Computed values

Crystal	Symmetry	Functional	Result
B1 Hf2 N1	Cmcm	DFT-r2SCAN	volume of the unit cell (16 atoms) 196.4 Å³
K4MnSi2O7	P-1	PBE+U	unit-cell volume 249.3 Å³; number of atoms in the cell 14
trigonal BaSi2	P-3m1	PET-OMAD-S (machine-learned potential)	conventional cell volume (3 atoms) 73.73 Å³; volume per atom 24.58 Å³
Ge1 S3 Sc2 Te1	Imm2	DFT (LDA)	unit cell volume (14 atoms) 297.1 Å³
C2 Cr1 La1	Amm2	DFT-r2SCAN	volume of the conventional unit cell 118.2 Å³; number of formula units Z 2
Pt1 Sb1 Sr1	P6̄m2	DFT-PBEsol	volume of the conventional unit cell (Z = 1) 78.01 Å³
Al6 Ti2 Y1	P6/mmm	DFT (LDA)	unit-cell volume (Z = 1) 151.5 Å³; volume per atom 16.83 Å³
L12 ScIr₃	-	DFT-PBE	cell volume 61.39 Å³; number of formula units Z 1
BaInN	P4/nmm	SG4	cell volume V 137.9 Å³; number of formula units Z 2
Ge1 Hf2 Si2 V1	Cmmm	DFT-PBEsol	cell volume V 190.2 Å³; number of atoms in the cell 12; volume per atom 15.85 Å³
lithium tetrafluoroborate (LiBF₄)	R3̄	r²SCAN+rVV10	unit cell volume (hexagonal axes) 361.1 Å³; number of atoms in the cell 36
β′-MoO3	P21/c	r²SCAN+U	volume of the conventional unit cell 427.8 Å³; number of formula units Z 8